Computed values

Ge3C [P3m1] / DFT-PBEsol / unit cell volume (Z = 1): 67.85 Å³
AgCuSn$_{4}$ [P4/mmm] / MACE-MPA-0 (machine-learned potential) / unit cell volume (6 atoms): 149.9 Å³
Ti2Nb2CoRu3 [Fmmm] / PET-OMat-S (machine-learned potential) / unit cell volume: 484.8 Å³ / number of formula units Z: 4
Ir2Ni2SiGe [P3m1] / DFT-PBE / unit cell volume (6 atoms): 78.35 Å³
GaCBr [P$\bar{3}$m1] / rev-vdW-DF2 / unit cell volume (6 atoms): 103.3 Å³
SrCu$_{2}$GeSe$_{4}$ [Ama2] / r2SCAN+rVV10 / unit cell volume (32 atoms): 750.7 Å³
L12 Mn3Ir [Pm-3m] / optB88-vdW / unit cell volume: 49.80 Å³ / number of atoms in the cell: 4
ordered NaCl$_{0.5}$Br$_{0.5}$ [R$\bar{3}$m] / PET-OMAD-S (machine-learned potential) / unit cell volume (hexagonal axes, 12 atoms): 288.8 Å³
Ta2Se5 [C2/c] / DFT-r2SCAN / unit cell volume (Z = 4): 693.9 Å³
Sr$_{2}$WO$_{4}$ [I4/mmm] / MACE-MPA-0 (machine-learned potential) / unit cell volume: 207.8 Å³ / number of formula units Z: 2
ThRu$_{2}$B$_{2}$ [Fddd] / DFT-r2SCAN / unit cell volume: 594.4 Å³ / number of formula units Z: 8
CsAgTe [P$\bar{6}$m2] / DFT-PBEsol / unit cell volume: 108.2 Å³ / number of atoms in the cell: 3 / volume per atom: 36.07 Å³